Computed values

crystal, symmetry, case, experiment, method, result
ordered Cs0.75K0.25H, "Pm-3m, #221", -, -, DFT-LDA, bulk elastic modulus 13 GPa
Zr5Po3Cl22, "P1, #1", -, -, HSE06+D3, magnetic moment per atom 0.00 Bohr magnetons per atom
Co2O2(SO4)·2H2O, "I-4, #82", compare: mixture, -, RPBE against the same mixture, RPBE energy relative to the mixture of competing phases -12 meV/atom
Zr2BrCl, R3m, -, -, r²SCAN+rVV10, crystallographic density Dx 5.19 g/cm³; E_coh per atom 5.07 eV/atom; density of states at the Fermi level 0.185 per eV per atom
CrB-type nickel monoboride, -, "+3% biaxial strain in (001), no Poisson relaxation", -, r2SCAN meta-GGA, lowest ω_opt(Γ) (< 0 if imaginary) 177.8 1/cm
marcasite-type iron diphosphide, -, -, formation enthalpy -52.8 kcal/mol (298 K), r²SCAN+rVV10, ΔEf -0.46 eV/atom
cadmium germanium nitride (CdGeN2), "R-3m, #166", -, -, PBE0@PBE, computed VBM–CBM gap 1.88 eV
NaSrHg2Sn2, "P-6m2, #187", -, -, PBEsol with the coupling to phonons, Sommerfeld constant γ 9.95 mJ/(mol K²)
CsNa2Sb, "Fm-3m, #225", compare: structure, -, BEEF-vdW against the same structure, energy above the lower-energy structure in the trial report (BEEF-vdW) 77 meV/atom
CsCl-type YAu, -, -, -, GGA-PBEsol, bulk elastic modulus 96 GPa
RbBi2F7, "C2, #5", -, -, r2SCAN meta-GGA, volume per atom 17.4 A^3/atom
YPt2Ga2, "I4/mmm, #139", -, -, r2SCAN meta-GGA, ΔEf -0.97 eV/atom